RbVTe₂ (space group C2/c, no. 15)
functional: r2SCAN+rVV10
energy above hull: 59 meV/atom
cohesive energy: 3.47 eV/atom
states at Fermi level: 0.15 per eV per atom
unenhanced Sommerfeld coefficient: 1.40 mJ/(mol K²)
density: 4.47 g/cm³
formation energy with spin-orbit coupling: -0.768 eV/atom

Ni₂InSn (space group Pmmn, no. 59)
functional: r²SCAN
energy above hull: 107 meV/atom
cohesive energy: 3.88 eV/atom
states at Fermi level: 0.48 per eV per atom
unenhanced Sommerfeld coefficient: 4.48 mJ/(mol K²)
density: 8.50 g/cm³
formation energy with spin-orbit coupling: -0.136 eV/atom

La₃RuAg (space group P1̄, no. 2)
functional: r²SCAN
energy above hull: 39 meV/atom
cohesive energy: 4.47 eV/atom
states at Fermi level: 0.76 per eV per atom
unenhanced Sommerfeld coefficient: 8.95 mJ/(mol K²)
density: 7.10 g/cm³

Sc₂TiRh₃ (space group P4/mmm, no. 123)
functional: r²SCAN
energy above hull: 18 meV/atom
cohesive energy: 5.81 eV/atom
states at Fermi level: 0.66 per eV per atom
unenhanced Sommerfeld coefficient: 9.30 mJ/(mol K²)
density: 7.72 g/cm³

CuS (space group P63mc)
functional: r²SCAN
energy above hull: 32 meV/atom
cohesive energy: 3.68 eV/atom
states at Fermi level: 0.77 per eV per atom
unenhanced Sommerfeld coefficient: 3.60 mJ/(mol K²)
density: 4.61 g/cm³
observed: CuS (P63/mmc): cohesive energy = 668 kJ/mol, or 3.46 eV per atom (heats of formation), density = 4.6 g/cm³ (288 to 298 K)

CoPd₈ (space group I4/mmm, no. 139)
functional: r²SCAN
energy above hull: 0.0 meV/atom
cohesive energy: 4.19 eV/atom
states at Fermi level: 0.97 per eV per atom
unenhanced Sommerfeld coefficient: 20.52 mJ/(mol K²)
density: 11.48 g/cm³

Zr₂Rh₄Pt₂B (space group I4/mmm, no. 139)
functional: r²SCAN
energy above hull: 0.0 meV/atom
cohesive energy: 6.59 eV/atom
states at Fermi level: 0.55 per eV per atom
unenhanced Sommerfeld coefficient: 11.70 mJ/(mol K²)
density: 12.52 g/cm³
formation energy with spin-orbit coupling: -0.948 eV/atom

Mg2Pd2Au (space group Cmc21)
functional: r²SCAN
energy above hull: 58 meV/atom
cohesive energy: 3.60 eV/atom
states at Fermi level: 0.26 per eV per atom
unenhanced Sommerfeld coefficient: 3.05 mJ/(mol K²)
density: 9.35 g/cm³
formation energy with spin-orbit coupling: -0.590 eV/atom

Sc5GaGe2 (space group I4/mcm)
functional: r²SCAN
energy above hull: 62 meV/atom
cohesive energy: 4.59 eV/atom
states at Fermi level: 0.48 per eV per atom
unenhanced Sommerfeld coefficient: 8.96 mJ/(mol K²)
density: 4.45 g/cm³

Ni₄SnAs₃ (space group Imm2, no. 44)
functional: r²SCAN
energy above hull: 11 meV/atom
cohesive energy: 4.09 eV/atom
states at Fermi level: 0.41 per eV per atom
unenhanced Sommerfeld coefficient: 7.76 mJ/(mol K²)
density: 8.16 g/cm³
formation energy with spin-orbit coupling: -0.280 eV/atom

Zr₂AgAl (space group Pmmm, no. 47)
functional: r²SCAN
energy above hull: 102 meV/atom
cohesive energy: 4.70 eV/atom
states at Fermi level: 0.78 per eV per atom
unenhanced Sommerfeld coefficient: 7.36 mJ/(mol K²)
density: 6.75 g/cm³

RbNiNp₂S₄ (space group Cmcm, no. 63)
functional: r²SCAN
energy above hull: 5 meV/atom
cohesive energy: 4.97 eV/atom
states at Fermi level: 0.40 per eV per atom
unenhanced Sommerfeld coefficient: 7.44 mJ/(mol K²)
density: 6.47 g/cm³
formation energy with spin-orbit coupling: -1.683 eV/atom

Ti₂CuGa₃ (space group Fmmm, no. 69)
functional: r²SCAN
energy above hull: 29 meV/atom
cohesive energy: 4.04 eV/atom
states at Fermi level: 0.33 per eV per atom
unenhanced Sommerfeld coefficient: 4.62 mJ/(mol K²)
density: 6.87 g/cm³

ordered Zr₀.₈Ti₀.₂In (space group P4/mmm, no. 123)
functional: r²SCAN
energy above hull: 13 meV/atom
cohesive energy: 4.34 eV/atom
states at Fermi level: 0.54 per eV per atom
unenhanced Sommerfeld coefficient: 2.54 mJ/(mol K²)
density: 7.64 g/cm³

Ca₂Mg₅Pt₃ (space group Cmc2₁, no. 36)
functional: r²SCAN
energy above hull: 41 meV/atom
cohesive energy: 3.71 eV/atom
states at Fermi level: 0.42 per eV per atom
unenhanced Sommerfeld coefficient: 9.9 mJ/(mol K²)
density: 6.23 g/cm³
formation energy with spin-orbit coupling: -0.703 eV/atom

Zr₄Ta₂Al₃C₃ (space group C2/c, no. 15)
functional: r²SCAN
energy above hull: 29 meV/atom
cohesive energy: 6.76 eV/atom
states at Fermi level: 0.30 per eV per atom
unenhanced Sommerfeld coefficient: 8.5 mJ/(mol K²)
density: 7.24 g/cm³
formation energy with spin-orbit coupling: -0.734 eV/atom